{"formula": "Cr7C5", "sg": "C2/m", "case": "(311) facet, slab: large", "xc": "RPBE", "RPBE-calculated adsorption energy E_ads for OH [eV]": -0.19, "RPBE-calculated adsorption energy E_ads for NH [eV]": -0.12, "OH adsorption energy minus NH adsorption energy using the RPBE functional [eV]": -0.07}